DFT results

GaHfW [Imma]; r²SCAN+SOC; conventional cell volume 207.8 Å³; number of formula units Z 4
Br2CsO6Rb [R3m]; WC; conventional cell volume (hexagonal axes) 535.2 Å³; number of formula units Z 3; volume per atom 17.84 Å³
RuNiSi2 [P4/mmm]; DFT-PBE; conventional cell volume 48.11 Å³; number of atoms in the cell 4
Li2CdBr4 [I-42m]; r²SCAN+rVV10; conventional cell volume 391.6 Å³; number of atoms in the cell 14
HfNi2Si2 [P4/nmm]; DFT-PBEsol; conventional cell volume (Z = 2) 131.9 Å³
AlGa2In2N5 [R3m]; DFT-PBEsol; conventional cell volume (hexagonal axes) 383.5 Å³; number of atoms in the cell 30
Al9MoNb2 [Fmmm]; PET-MAD-S 1.6 (machine-learned potential); conventional cell volume 742.2 Å³; number of formula units Z 4
AuCa5Ga4 [P4/mmm]; DFT (r2SCAN); conventional cell volume (Z = 1) 241.1 Å³